r2SCAN+rVV10 run on monoclinic MgIBr (space group C2/m) finished: band gap pressure coefficient = 109 meV/GPa, theoretical band gap volume deformation potential = -1.83 eV, theoretical volume deformation potential of the minimum direct band gap = -1.97 eV, bulk modulus B = 16.9 GPa
DFT-r2SCAN run on monoclinic SnBaGeO5 (space group C2/c) finished: band gap pressure coefficient = 75.1 meV/GPa, theoretical band gap volume deformation potential = -8.54 eV, theoretical volume deformation potential of the minimum direct band gap = -8.09 eV, bulk modulus B = 114 GPa
r2SCAN+U run on Sc2Cr2O7 (space group C2/m) finished: band gap pressure coefficient = 0.7 meV/GPa, theoretical band gap volume deformation potential = -0.10 eV, log-log slope of magnetic moment versus volume = 0.28, bulk modulus B = 154 GPa
DFT-r2SCAN run on monoclinic Ca10VO24P5F2 (space group Pm) finished: band gap pressure coefficient = 11.6 meV/GPa, theoretical band gap volume deformation potential = -1.05 eV, theoretical volume deformation potential of the minimum direct band gap = -1.09 eV, bulk modulus B = 90.5 GPa